compound, space group, system, measured, method, remark, result
Sr2GeO4, Pna21, "Al_Ge, at (0.24, 0.72, 0.49), Wyckoff 4a", -, r2SCAN with HSE06 band edges, -, emission bandwidth at 300 K for electron capture by a center of charge 0 0.72 eV
CeTlNaF6, P-31c, -, -, r2SCAN shifted to the HSE06 gap, -, refractive index extrapolated to infinite wavelength 1.56; ε∞ 2.44; refractive index at a wavelength of 589 nm 1.59; birefringence Δn at long wavelengths 0.020; refractive-index anisotropy at 589 nm 0.019; Abbe's number 24
GeAsS, Pnna, N_S, -, DFT-HSE06, -, E(0/-) - E_VBM 0.96 eV; E_CBM - E(0/-) 1.63 eV
Ba3VO6, Cmc21, -, -, DFT-r2SCAN, -, DOS effective mass md* of the conduction band 1.9 m0; NC (300 K) 6.4e+19 cm⁻³; energy offset of the next same-spin conduction band 0.06 eV; spin splitting between the conduction band edges 2.74 eV; mh* 4.4 m0; valence band DOS mass 5.4 m0
GaNb2Ti, P4/mmm, -, -, DFT-r2SCAN, -, mean atomic volume 16.8 Å³ per atom
Sc4PdNi3, R-3m, -, -, DFT-r2SCAN, -, electronic DOS in a window of about ±0.2 eV centered on the Fermi energy 0.658 states/eV per atom
CeTlSe2, R-3m, -, -, r2SCAN+rVV10, -, magnetic moment 0.00 μ_B/atom
BaMg2Cu2, I4/mmm, -, -, HSE12s, without LO-TO splitting, highest optical phonon frequency at Γ 217 cm-1
AlAs, -, -, band gap = 2.16 eV (approximate), "HSE06, with r2SCAN's spin-orbit correction", -, calculated absorber band gap in the cell 2.00 eV
ordered Sr2Cd0.5Hg0.5PAs, Pm, -, -, DFT-HSE06, -, E_f -0.94 eV per atom
MgCaK2H6, Fm-3m, -, -, DFT-r2SCAN, -, mean atomic volume 14.9 Å³ per atom
IrCr, P-6m2, "(11-20)-oriented surface, 9.3 Å thick film", -, DFT (LDA), -, electronic DOS in a window of about ±0.2 eV centered on the Fermi energy 0.976 states/eV per atom
"Ge–Se–S glass (44 at.% Ge, 36 at.% Se and 20 at.% S)", -, -, -, r2SCAN with HSE06's shift, "a learned potential made the glass; this method failed a lab check: Tauc gap, between like materials", calculated Tauc gap energy ET 1.302 eV
RhLa4Se2S, P2/m, -, -, r2SCAN+rVV10, -, C46 13.8 GPa
1L ZrS2 contacted by Bi(0001), -, -, -, r2SCAN+rVV10, -, unrelaxed separation energy per unit area 0.341 J m⁻²; interlayer spacing at the contact 3.08 Å; contact work function 4.04 eV; vacuum level shift on adding the 2D layer 1.21 eV
Y4Se3SCl4, Fmm2, -, -, HSE06+D3(BJ), -, lowest optical phonon frequency at Γ (imaginary shown as negative) 59.77 cm-1
Ba2YbCu4O8, Cmmm, -, -, DFT-r2SCAN, -, n(Cu 3d) per atom summed over filled states 9.2; occupied Cu 3d band center relative to the Fermi level -2.85 eV; n(O 2p) per atom summed over filled states 5.1; occupied O 2p band center relative to the Fermi level -3.20 eV
Cs5AtCl4, I4/m, -, -, r2SCAN+rVV10, -, me* (∥ ab) 0.40 m0; electron effective mass along c 0.38 m0
C4H11NO2Se, Pmn21, -, -, HSE06+D3, -, mean atomic volume 9.0 Å³ per atom
"Y-Al-Zr-Hf-O-N glass (cation ratio Y:Al:Zr:Hf = 70:11:10:9, N/(N+O) = 0.12)", -, -, -, r2SCAN+rVV10, a learned potential made the glass, harmonic lattice specific heat CV at 100 K 0.180 J/(g K); harmonic lattice specific heat CV at 150 K 0.273 J/(g K); harmonic lattice specific heat CV at 200 K 0.343 J/(g K); harmonic lattice specific heat CV at 250 K 0.393 J/(g K); harmonic lattice specific heat CV at 300 K 0.428 J/(g K); harmonic lattice specific heat CV at 400 K 0.472 J/(g K)
La3Al2Ge3, Cmcm, -, -, DFT-r2SCAN, -, E_above_hull 94 meV atom⁻¹; E_coh 4.57 eV per atom; calculated density 5.94 g/cc
Ru5TaZr2Si2, P4/mbm, As in dilute solid solution, -, DFT-r2SCAN, it replaces Si, solution energy referenced to the solute chemical potential at saturation 1.10 eV; solute misfit volume 3.5 Å³ per solute atom
Ge2SiO6, C2/c, "Ge_Si, at the defect's most favorable μ limit", -, r2SCAN with HSE06 band edges, -, formation energy with the Fermi level at midgap 0.26 eV
BaAg5Al2, Immm, -, -, DFT-r2SCAN, -, Ba-5d N(EF) per eV per Ba atom 0.71; Ag-4d N(EF) per eV per Ag atom 0.055; Al-3p N(EF) per eV per Al atom 0.72